{"formula": "orthorhombic Zr2ZnIn3(131) surface", "sg": "Cmmm, #65", "xc": "DFT-r2SCAN", "remark": "on (131), next to Zr", "dissociation barrier of adsorbed NH3 (r2SCAN) [eV]": 1.01, "r2SCAN transition-state energy for NH3 dissociation [eV]": -0.108}